Simulation summary

We ran r2SCAN+U on a neutral F vacancy in CrF2 [P21/c] (F-rich) and found that its change of net moment is 1 μB.
When a neutral Ni vacancy in triclinic bismuth nickelate (site 1h at 0.5 0.5 0.5, Ni-rich) is calculated with r2SCAN+U, the change of net moment is 0.0 μB.
We ran r2SCAN+U on a neutral O vacancy in Fe2O2(TeO3) [P21/c] (site 4e at 0.23 0.11 0.69, O-rich) and found that its change of net moment is 0.0 μB.
We ran DFT (r2SCAN) on a neutral Cr vacancy in beta-mercuric chromate (Cr-rich) and found that its change of net moment is 0.0 μB.
When a neutral O vacancy in BiMnVO5 [P-1] (site 2i at 0.26 1.0 0.05, O-rich) is calculated with r2SCAN+U, the change of net moment is 0.0 μB.
When a neutral Hf vacancy in Sr₆HfO₈ [Fm3̄m] (Hf-rich) is calculated with DFT (r2SCAN), the change of net moment is 0.0 μB.